Calculated properties

r²SCAN run on α-KAlH4 finished: dNN(Al–H) = 1.62 angstrom, dNN(K–H) = 2.66 angstrom